Within r²SCAN, harmonic, PuMnAl2 (Cmcm) is found to have a lowest zone-centre optical mode frequency calculated with r2SCAN (negative if imaginary) of 86 cm⁻¹, an ω_max(Γ) (r2SCAN, no LO-TO splitting) of 323 cm⁻¹, a r2SCAN frequency of the softest cell-doubling mode (imaginary shown as negative) of 32 cm⁻¹, a largest imaginary phonon frequency (r2SCAN, given as negative, 0 if none) of 0 cm⁻¹, a max. phonon freq. (r2SCAN) of 332 cm⁻¹ and a phonon DOS centroid (r2SCAN) of 194 cm⁻¹.